DFT results

Compound & Space group & Method & Result \\
\hline
Bi2Se2Te & R3m & r²SCAN+D4 & unit cell volume (hexagonal axes, 15 atoms) 467.3 Å³; volume per atom 31.15 Å³ \\
baryte (BaSO$_4$) & - & PBE+D3 & unit cell volume (24 atoms) 350.6 Å³ \\
In3BN2As2 & Cm & DFT-HSE06 & unit cell volume (16 atoms) 287.5 Å³ \\
Nb$_2$Se & #12 & DFT-PBEsol & unit cell volume 435.8 Å³; number of atoms in the cell 24; volume per atom 18.16 Å³ \\